Computed values

BiTeCl (space group P63mc, hexagonal) | optB88-vdW | volume of the conventional unit cell: 201.4 Å³ | number of atoms in the cell: 6 | volume per atom: 33.56 Å³
zinc-blende BeTe | r²SCAN+SOC | volume of the conventional unit cell: 181.7 Å³ | number of atoms in the cell: 8
GeSe (space group R-3m, rhombohedral) | rVV10 | volume of the conventional unit cell (hexagonal axes, 12 atoms): 294.5 Å³
Ta3NbC4 (space group I4/mmm) | PET-MAD-S 1.6 (machine-learned potential) | volume of the conventional unit cell: 178.3 Å³ | number of formula units Z: 2